DFT results

Q: What does HSE06 hybrid DFT give for a native In interstitial in Sc₄In₂O₉ [P-3c1, No. 165]?
A: The transition level above valence band (+3/+1) is 3.86 eV and the transition level below conduction band (+3/+1) is 1.57 eV.

Task: estimate the r²SCAN+rVV10 result for monolayer phosphorene on HfN(100).
Answer: unrelaxed work of separation 1.746 J/m², spacing 2.839 Å, work function of the contact 2.278 eV and change of vacuum level on adding the sheet 1.989 eV